Simulation summary

Compound  Symmetry  Functional  Unit cell volume (Z = 2) [Å³]
LaRhSn3  I4mm  r²SCAN  250.9